Computed values

| formula | space group | functional | result |
|---|---|---|---|
| MgScGaTiO6 | P2/m, #10 | r2SCAN meta-GGA | cell volume (20 atoms) 229.2 Å³; volume per atom 11.46 Å³ |
| Cd2SeTe | P3m1, #156 | Stillinger-Weber (force field) | volume of the conventional unit cell 368.8 Å³; number of formula units Z 3 |
| L10 TiGa | P4/mmm | DFT (PBEsol) | unit cell volume (2 atoms) 30.41 Å³ |
| YNiP | P6_3/mmc, #194 | r2SCAN meta-GGA | cell volume 100.9 Å³; number of atoms in the cell 6 |
| Al4NAs2P | P3m1, #156 | HISS | unit cell volume 149.2 Å³; number of formula units Z 1 |
| MgCd4O5 | I4/m | DFT (PBEsol) | unit-cell volume (20 atoms) 245.5 Å³ |
| FePd2Pt | Fmmm, #69 | DFT (PBE) | unit cell volume 470.8 Å³; number of atoms in the cell 32 |
| Na3NiF6 | P21/m | r2SCAN+U | conventional cell volume (Z = 2) 239.6 Å³ |